DFT results

alpha-SnSe (Pnma), Sn vacancy / r²SCAN+rVV10 with HSE06 band edges (remark: further charges may be stable) / trap level Et − Ev (0/2-) 0.06 eV / trap depth Ec − Et (0/2-) 0.99 eV
Sr6Sn5N2 (Pmmn, No. 59) / r2SCAN / electronic density of states N(EF) with SO coupling 0.13 per eV per atom
Li7Co(O2)8 (C2/m, No. 12) / r²SCANh (remark: the magnetic order is undecided) / largest atomic magnetic moment 0.42 Bohr magnetons / net magnetization 0.00 T
LaFeGe2O7 (P21/c, No. 14) / r²SCAN+U / computed energy band gap 2.96 eV
Ba12Pd5Cu (C2/m, No. 12) / r²SCAN+rVV10 / (ρλ)_max (worst transport axis) 52.9 ×10⁻¹⁶ Ω m²
Sr2In2Bi2Sb (C2/m, No. 12) / r²SCAN+rVV10 / electronic density of states N(EF) with SO coupling 0.31 per eV per atom
TaHf2S2Se4 (P3m1, No. 156) / r2SCAN (remark: doubtful: it includes the strain energy of another functional's geometry) / E_f -1.40 eV per atom
YAsS (Pnma) / r2SCAN / average volume per atom 20.8 Å³/atom
Ga2SeTeS (Cc, No. 9) / PET-OMat-S (machine-learned potential) / average volume per atom 27.4 Å³/atom
Ca6Ag2Hg (Immm), (110) surface / r2SCAN / WF 3.02 eV
(010)-oriented CsAsH2 surface (Cm, No. 8), slab thickness = 11.9 Å / HSE06 / E_vac − E_CBM 1.43 eV
K4(H2P2O7)2·H2O (C2/c, No. 15), fluorine dopant on an oxygen site (F_O), 4e site at (0, 0.5, 0.25), most favorable growth conditions for the defect / r²SCAN with HSE06 band edges / E_form at the VBM (q = +1) -2.68 eV / E_form at the VBM (q = -1) 6.19 eV